Computed values

With r2SCAN+rVV10, we obtain for ordered Sc₂TiMg₀.₅Zn₀.₅N (space group I4/mmm, no. 139) a density of states within about 0.2 eV of the Fermi energy of 0.496 states/eV per atom.

With DFT-PBEsol, we obtain for a (112̄0)-oriented La₂AsBi surface (space group R3̄m, no. 166) (8.9 Å thin film) a density of states within about 0.2 eV of the Fermi energy of 0.225 states/eV per atom.

With TM, we obtain for In₄NAs₃ (space group P3m1, no. 156) (3 GPa) a density of states within about 0.2 eV of the Fermi energy of 0.093 states/eV per atom.

With DFT-PBEsol, we obtain for a slab model of the (110) surface of Al₅NiCo₂Ir₂ (film thickness ca. 8 Å, Miller indices {101} referred to the underlying tetragonal lattice) a density of states within about 0.2 eV of the Fermi energy of 0.608 states/eV per atom.